crystal & symmetry & functional & remark & result \\
\hline
Cs$_2$Pd$_3$Se$_4$ (cesium palladium selenide) & Fmmm, no. 69 & SevenNet-l3i5 (machine-learned potential) & - & volume of the unit cell 1136 Å³; number of atoms in the cell 36 \\
Zr$_5$Ni$_2$Ir intermetallic & I4/mcm, no. 140 & DFT (r2SCAN) & - & volume of the unit cell (Z = 4) 597.1 Å³ \\
Sb$_2$AlNAs$_2$ & P3m1, no. 156 & r2SCAN+SOC & - & volume of the unit cell 145.2 Å³; number of atoms in the cell 6 \\
ordered In$_{0.25}$Ga$_{0.75}$P & Pmm2, no. 25 & DFT-PBEsol & - & volume of the unit cell (8 atoms) 170.7 Å³ \\
CaAs (calcium arsenide) & P$\bar{6}$2m, no. 189 & r2SCANh & - & volume of the unit cell (12 atoms) 316.8 Å³ \\
ScZr$_3$Ge$_2$ (scandium zirconium germanide) & P$\bar{4}$m2, no. 115 & MACE-MPA-0 (machine-learned potential) & - & volume of the unit cell (Z = 1) 119.7 Å³ \\
CuFe$_2$Cl$_6$ (copper iron chloride) & Cc, no. 9 & r2SCAN+U+rVV10 & - & volume of the unit cell (36 atoms) 860.0 Å³ \\
MoMnGaC (molybdenum manganese gallium carbide) & P$\bar{3}$m1, no. 164 & hybrid DFT (HSE06) & doubtful & volume of the unit cell (Z = 2) 101.3 Å³ \\
NaBiTi$_2$O$_6$ (sodium bismuth titanium oxide) & P4mm, no. 99 & MACE-MPA-0 (machine-learned potential) & - & volume of the unit cell (Z = 1) 135.6 Å³ \\
MoRuRhAl intermetallic & P4mm, no. 99 & DFT (r2SCAN) & - & volume of the unit cell 55.59 Å³; number of atoms in the cell 4 \\
AsS & F$\bar{4}$3m, no. 216 & SCAN+rVV10 & - & volume of the unit cell (Z = 4) 201.9 Å³; volume per atom 25.23 Å³ \\
MoWNi8 & P2/m & PET-OMat-S (machine-learned potential) & - & volume of the unit cell 120.4 Å³; number of atoms in the cell 10 \\
monoclinic wolframite ScNbO$_4$ & - & DFT (r2SCAN) & - & volume of the unit cell 139.7 Å³; number of formula units Z 2; volume per atom 11.64 Å³ \\
NaCaClBr$_2$ & Cmcm, no. 63 & PET-OMat-S (machine-learned potential) & - & volume of the unit cell (Z = 4) 578.4 Å³ \\
SrCdCu$_4$O$_6$ (strontium cadmium copper oxide) & Pmm2, no. 25 & DFT-PBEsol & - & volume of the unit cell (12 atoms) 149.3 Å³ \\
Pb$_3$Ni$_2$S$_5$ (lead nickel sulfide) & Cmmm, no. 65 & rev-vdW-DF2 & - & volume of the unit cell (Z = 2) 424.9 Å³; volume per atom 21.25 Å³ \\